Simulation summary

triclinic Ba5(S3)(HF2)2F6 (No. 1), start: HSE06 | G0W0@HSE06 | least direct gap by G0W0 from HSE06: 4.48 eV | excess of the least direct gap over the band gap by G0W0 from HSE06: 0.07 eV